Formula; Space group; Case; Theory; Remark; Total magnetic moment per cell [μB]; max. atomic spin moment ms [μB]
RuSn; Pm-3m; neutral tin vacancy (VSn), 32-atom simulation cell; MS-PBEl; -; 0.001; 0.000
scheelite-type YVO4; -; neutral yttrium vacancy (Vac_{Y}), 24-atom simulation cell; LAK; -; 3; 0.436
wurtzite GaAs; -; molybdenum atom occupying a gallium lattice site (MoGa), 1/18 substitution; r2SCAN+rVV10; -; 1; 0.768
K2SrZn2S4; C2/m; antimony atom occupying a sulfur lattice site (SbS) (3-fold site), 1/24 substitution; r2SCAN+D3(BJ); -; 1; 0.339
clinopyroxene MgGeO3; C2/c; gold atom occupying a magnesium lattice site (AuMg) (site 1 of 2), 1/8 substitution; r2SCAN+rVV10; -; 1; 0.563
NaAg3HfS4; P-43m; neutral hafnium vacancy (VHf), 36-atom simulation cell; AM05; -; 2.093; 0.302
K2NiF4-type Ca2SiO4; I4/mmm; Ni substituting for Ca, 25% Ni; HLE17; -; 1.998; 1.507
Sc4GaAl3N8; Cm; C substituting for N (site 6 of 8), 1 in 24; r2SCAN+D3(BJ)-ATM; -; 1; 0.531
NbTe4; C2/c; iron atom occupying a niobium lattice site (FeNb), 1/6 substitution; r²SCAN; doubtful: the moment doesn't fit the electron count, so bands are partly filled on this k-mesh; 3.856; 3.283
FrAgGeF6; P312; neutral interstitial fluorine (F_{i}), 27-atom simulation cell; r²SCAN; -; 1; 0.325
ordered Cd0.875Zn0.125Se0.625Te0.375; P3m1; bismuth atom occupying a selenium lattice site (BiSe) (site 3 of 5), 1/15 substitution; r2SCAN+rVV10; doubtful; 0.397; 0.111
double perovskite Sr2CoTeO6; -; iron atom occupying a cobalt lattice site (FeCo), 1/4 substitution; GGA-PBEsol; -; 13.07; 3.629
SrMg2F6; P-31m; copper atom occupying a magnesium lattice site (CuMg), 1/6 substitution; LDA+U; -; 1; 0.824
ordered In0.2Al0.8P0.4As0.6; I-4m2; neutral aluminum-on-arsenic antisite (AlAs) (next to 4 Al), 30-atom simulation cell; r²SCAN; -; 2; 0.369
LiLa2FeO6; R-3; selenium atom occupying an iron lattice site (SeFe), 1/4 substitution; r2SCAN+rVV10; not the ground state; 8; 2.209
cubic antiperovskite Ca3GeO; Pm-3m; scandium atom occupying a calcium lattice site (ScCa), 1/24 substitution; AM05; doubtful; 0.177; 0.048
K2LiBO3; P1; nitrogen atom occupying an oxygen lattice site (NO) (site 3 of 3), 1/18 substitution; GGA-PBEsol; -; 1; 0.422
KNaSn2Cl6; R3; neutral Na-on-Sn antisite (6-fold site), 30-atom cell; PBEsol+D3; -; 0.985; 0.232
In3PAs2; P3m1; neutral indium vacancy (VIn) (site 6 of 6), 48-atom simulation cell; GGA-PBEsol; doubtful: the moment doesn't fit the electron count, so bands are partly filled on this k-mesh; 0.545; 0.074
Sr2SnO4; Cmce; scandium atom occupying a tin lattice site (ScSn), 25% Sc substitution; r²SCAN; -; 1; 0.245
A-type Y2O3; P-3m1; hydrogen atom occupying an oxygen lattice site (HO) (6-fold site), 5.56% H substitution; r2SCAN+rVV10; doubtful; 0.000; 0.000
α-WO3; P4/ncc; platinum atom occupying a tungsten lattice site (PtW), 1/8 substitution; r²SCAN; -; 2; 0.759
Al5NAs4; Cm; neutral Al vacancy (site 1 of 5), 30-atom cell; r2SCAN+D3(BJ)-ATM; -; 1; 0.304
Cu3PS4; Pmn21; antimony atom occupying a sulfur lattice site (SbS) (site 1 of 3), 1/16 substitution; r2SCAN+D3(BJ)-ATM; -; 1; 0.180
ordered Mg0.25Zn0.75S0.75Te0.25; Pm; lithium atom occupying a zinc lattice site (LiZn) (site 3 of 3), 8.33% Li substitution; r²SCAN; doubtful; 0.333; 0.067
LuO2; C2/m; Ca substituting for Lu, 1 in 8; r²SCAN; -; 1; 0.104
Ga5As3Se3; Pmm2; germanium atom occupying an arsenic lattice site (GeAs) (site 1 of 2), 1/12 substitution; DD-RSH-CAM; doubtful; 0.000; 0.000
GaS2; P-1; cadmium atom occupying a gallium lattice site (CdGa), 1/12 substitution; r2SCAN+D3(BJ); -; 1; 0.206
Sn3S4Se2; -; neutral selenium vacancy (VSe) in a sheet, 36-atom simulation cell; GGA-PBEsol; doubtful; 0.500; 0.036